With N12, we obtain for F6LiRb2Sc (No. 225) a cell volume (Z = 4) of 569.9 Å³. With r2SCAN, we obtain for AgZn3InS5 (C2221) a cell volume of 856.8 Å³ and a number of atoms in the cell of 40. Calculations on Cd3ZnSe4 (Amm2) with PBEsol yield a cell volume (16 atoms) of 427.1 Å³. With r2SCAN+rVV10, we obtain for C2HN7O6 (No. 14) a cell volume (Z = 4) of 727.7 Å³.